Calculated properties

Ag2CdPt [No. 99]
functional: DFT-PBEsol
product of resistivity and electron mean free path, averaged over directions: 10.60 10⁻¹⁶ Ω m²
ρ0λ within the basal plane: 10.32 10⁻¹⁶ Ω m²
ρλ along the c-axis: 11.20 10⁻¹⁶ Ω m²
polycrystalline Poisson's ratio ν (Hill average): 0.356
speed of sound (longitudinal, polycrystalline): 3.849 km s⁻¹
isotropic aggregate VS: 1.821 km s⁻¹